With PBEsol+D3(BJ), we obtain for triclinic C₁₇H₁₃F₃O₅S [P-1, No. 2] (at a pressure of 2 GPa) an orientationally averaged effective hole mass (harmonic average) of 1.731 m_e.